Calculated properties

crystal	space group	theory	result
Y₂RuZn	P4/mmm	vdW-DF-cx	volume of the conventional unit cell 81.48 Å³; number of formula units Z 1; volume per atom 20.37 Å³
Cu3SbSe4	I-42m	RPBE	volume of the conventional unit cell 389.1 Å³; number of atoms in the cell 16
MgY2ScN	P4/mmm	HSE06	volume of the conventional unit cell (Z = 1) 107.6 Å³
Ga₄InP₃As₂	Cm	PET-OMAD-S (machine-learned potential)	volume of the conventional unit cell 441.9 Å³; number of formula units Z 2